Calculated properties

1. Ba2IrO4 in I4/mmm, +1% biaxial strain in the (110) plane, other dimensions held: r2SCAN meta-GGA lowest zone-center optical phonon frequency (negative if imaginary) 90.74 cm^-1
2. Ge<sub>2</sub>Sn<sub>4</sub>SiC in No. 38, under uniaxial strain of +1.6% in the [100] direction: r2SCAN meta-GGA lowest zone-center optical phonon frequency (negative if imaginary) 47.90 cm^-1
3. SnB<sub>2</sub>ZrS<sub>3</sub>O<sub>3</sub> in No. 1: PBE0-1/3 lowest zone-center optical phonon frequency (negative if imaginary) 59.96 cm^-1
4. ZrAg2In in P2/m: DFT (PBEsol) lowest zone-center optical phonon frequency (negative if imaginary) 38.26 cm^-1, λ<sub>e</sub>-ph 0.356, mean free path l<sub>e</sub> of conduction electrons at 300 K 8.915 nm